Computed values

We ran LDA on a nanosheet of SrPbZn2O2S2 [P3m1] (1-layer) and found that its cleavage energy is 1.96 J/m².
We ran r²SCAN+D3(BJ) on a nanosheet of γ′-gallium selenide (1-layer) and found that its cleavage energy is 0.26 J/m².
We ran r²SCAN+D3(BJ) on a nanosheet of TiSn3S2Se6 [Cm] (2L) and found that its cleavage energy is 0.32 J/m².
We ran r²SCAN+rVV10 on a nanosheet of NbCrS5 [P21/m] (2L) and found that its cleavage energy is 0.45 J/m².
When a nanosheet of matlockite-type bismuth oxide bromide (3L) is calculated with r²SCAN+D3(BJ), the cleavage energy is 0.33 J/m².
We ran r²SCAN+D3(BJ) on a nanosheet of CaSb2F12 [C2] (1-layer) and found that its cleavage energy is 0.19 J/m².
When a nanosheet of ZnSbI [Cmcm] (1-layer) is calculated with HSE06+D3, the cleavage energy is 0.14 J/m².
When a sheet of Ge2Te3 [R-3m] (1 layer) is calculated with rev-vdW-DF2, the cleavage energy is 0.46 J/m².